{"compound": "Li2LuBO4", "space_group": "I-42m, #121", "method": "r2SCAN", "unit cell volume (16 atoms) [Å³]": 136.3}
{"compound": "AgAu2Zn2", "space_group": "P4/mbm", "method": "r2SCAN", "unit cell volume (Z = 2) [Å³]": 166.0}
{"compound": "AgZnIn4", "space_group": "P4/mmm, #123", "method": "r2SCAN", "unit cell volume [Å³]": 141.9, "number of formula units Z": 1}
{"compound": "BaZrCu", "space_group": "P4/nmm", "method": "HISS+SOC", "unit cell volume [Å³]": 170.2, "number of formula units Z": 2}
{"compound": "C14H16Ag2N6O8", "space_group": "P-1", "method": "LDA", "unit cell volume (Z = 1) [Å³]": 427.4, "volume per atom [Å³]": 9.292}
{"compound": "Cd4Zn2Se3STe2", "space_group": "C2, #5", "method": "Stillinger-Weber (force field)", "unit cell volume (24 atoms) [Å³]": 653.8}
{"compound": "Cr3W6Ta2", "space_group": "C2/m, #12", "method": "r2SCAN", "unit cell volume [Å³]": 333.6, "number of atoms in the cell": 22}
{"compound": "Ag2Zn2In2TeSe5", "space_group": "P1, #1", "method": "PET-OMAD-S (machine-learned potential)", "unit cell volume [Å³]": 317.9, "number of atoms in the cell": 12}
{"compound": "SrPt4Bi12", "space_group": "Im-3", "method": "r2SCAN+rVV10", "unit cell volume (Z = 2) [Å³]": 979.5, "volume per atom [Å³]": 28.81}
{"compound": "Al4Ga3P5As2", "space_group": "R3m, #160", "method": "PW91", "unit cell volume (hexagonal axes, Z = 3) [Å³]": 923.9, "volume per atom [Å³]": 22.00}
{"compound": "FrCuPaS3", "space_group": "Cmcm, #63", "method": "r2SCAN+rVV10", "unit cell volume (Z = 4) [Å³]": 653.3, "volume per atom [Å³]": 27.22}
{"compound": "Sc3NiCuSi", "space_group": "Cmcm, #63", "method": "r2SCAN", "unit cell volume [Å³]": 418.6, "number of formula units Z": 4}
{"compound": "D023 HfAl3", "space_group": "I4/mmm", "method": "PBEsol", "unit cell volume (Z = 4) [Å³]": 268.6}
{"compound": "TaAg3", "space_group": "Pm-3m", "method": "LDA", "unit cell volume [Å³]": 66.58, "number of atoms in the cell": 4, "volume per atom [Å³]": 16.64}
{"compound": "VSe2", "space_group": "R3m, #160", "method": "r2SCAN+D3(BJ)-ATM", "unit cell volume (hexagonal axes) [Å³]": 184.9, "number of atoms in the cell": 9}
{"compound": "ScCu2Al2", "space_group": "I4/mmm, #139", "method": "r2SCAN", "unit cell volume (10 atoms) [Å³]": 159.1}
{"compound": "Ag2CuIn3Sn2", "space_group": "Pm", "method": "PBE", "unit cell volume [Å³]": 187.6, "number of formula units Z": 1}
{"compound": "Ba2GeSi", "space_group": "Amm2", "method": "r2SCAN+rVV10", "unit cell volume (8 atoms) [Å³]": 253.8}
{"compound": "AlRhF6", "space_group": "R-3", "method": "LDA", "unit cell volume (hexagonal axes) [Å³]": 251.9, "number of formula units Z": 3, "volume per atom [Å³]": 10.50}
{"compound": "Ba2CuSe3", "space_group": "Immm, #71", "method": "PBEsol", "unit cell volume (12 atoms) [Å³]": 347.6}
{"compound": "Sn4Ge2S3Te3", "space_group": "P2/m, #10", "method": "PET-MAD-S 1.6 (machine-learned potential)", "unit cell volume (Z = 1) [Å³]": 329.7}
{"compound": "SrIrFeGe2", "space_group": "F222, #22", "method": "SevenNet-l3i5 (machine-learned potential)", "unit cell volume [Å³]": 381.3, "number of atoms in the cell": 20}
{"compound": "La2Bi3Te3I9", "space_group": "Cm, #8", "method": "HSE06+D3", "unit cell volume (Z = 2) [Å³]": 1314}
{"compound": "SnPd2Cu", "space_group": "Fm-3m, #225", "method": "MACE-MPA-0 (machine-learned potential)", "unit cell volume (16 atoms) [Å³]": 252.9}